Computed values

At the HSE06 hybrid DFT level, the strontium self-interstitial (Sr(i)) in tristrontium tungstate in No. 148 (remark: further charges may be stable) shows a (2+/+) defect level above the top of the valence band of 3.77 eV and a (2+/+) defect level below the bottom of the conduction band of 0.96 eV.